Q: What does r²SCAN give for B4Re3ScW2 (space group Pmmm, no. 47)?
A: The G is 160 GPa and the Young's modulus is 412 GPa.

Task: estimate the r²SCAN+rVV10 result for Ga4GdNi (space group Cmcm, no. 63).
Answer: G 55 GPa and Young's modulus 139 GPa

Q: What does r²SCAN give for beta-lithium orthophosphate?
A: The G is 45.8 GPa and the Young's modulus is 115 GPa.

Q: What does r²SCAN give for BiPdSn2 (space group P-3m1, no. 164)?
A: The G is 17 GPa and the Young's modulus is 47 GPa.

Q: What does r²SCAN give for Ni4RbSi2 (space group R-3m, no. 166) (NSP calculation)?
A: The G is 34 GPa and the Young's modulus is 89 GPa.

Task: estimate the r²SCAN result for K2NaInF6 (space group Fm-3m).
Answer: G 26 GPa and Young's modulus 65 GPa

Task: estimate the r²SCAN result for GdMg2 (space group Fd-3m, no. 227).
Answer: G 22.9 GPa and Young's modulus 58 GPa

Task: estimate the r²SCAN+rVV10 result for In2SSe2 (space group I4_1/amd, no. 141).
Answer: G 15 GPa and Young's modulus 42 GPa

Q: What does r²SCAN+U give for CrGeMnO6 (space group Pnc2, no. 30)?
A: The G is 143 GPa and the Young's modulus is 360 GPa.

Task: estimate the r²SCAN result for CuTaS3 (space group Cm) (no spin).
Answer: G 23 GPa and Young's modulus 57 GPa

Q: What does GGA-PBE give for ErIr3Si2 (space group Imma, no. 74)?
A: The G is 102.8 GPa and the Young's modulus is 264 GPa.

Task: estimate the r²SCAN+U result for CeF6Zn (space group Fm-3m, no. 225).
Answer: G 27.4 GPa and Young's modulus 73.8 GPa

Task: estimate the r²SCAN result for Ga4LiNi4V (space group R-3m, no. 166).
Answer: G 64 GPa and Young's modulus 167 GPa

Q: What does GGA-PBE give for Al3Pt4Rh (space group Pbam, no. 55)?
A: The G is 74.8 GPa and the Young's modulus is 200 GPa.

Q: What does r²SCAN give for LaIr3 (space group R-3m)?
A: The G is 45 GPa and the Young's modulus is 126 GPa.

Task: estimate the r²SCAN result for strontium-intercalated graphite (C6Sr).
Answer: G 96 GPa and Young's modulus 235 GPa

Task: estimate the r²SCAN result for LiPt6B (space group R-3).
Answer: G 32 GPa and Young's modulus 92 GPa

Task: estimate the GGA-PBE result for ordered Ga0.5Al1.5O3 (space group R3, no. 146).
Answer: G 127 GPa and Young's modulus 320 GPa

Task: estimate the r²SCAN+rVV10 result for BaMoO6Se (space group P2_1/c, no. 14).
Answer: G 31 GPa and Young's modulus 80 GPa

Q: What does r²SCAN give for Ag4Lu (space group I4/m, no. 87)?
A: The G is 34 GPa and the Young's modulus is 91 GPa.

Task: estimate the r²SCAN result for B4MgMo (space group P6/mmm, no. 191).
Answer: G 190 GPa and Young's modulus 441 GPa

Task: estimate the GGA-PBE result for MgSmTl (space group P-62m, no. 189).
Answer: G 36 GPa and Young's modulus 88 GPa

Q: What does r²SCAN give for orthorhombic perovskite ErO3Rh?
A: The G is 79 GPa and the Young's modulus is 211 GPa.

Q: What does r²SCAN give for CaSiZn (space group P6_3/mmc, no. 194)?
A: The G is 50 GPa and the Young's modulus is 117 GPa.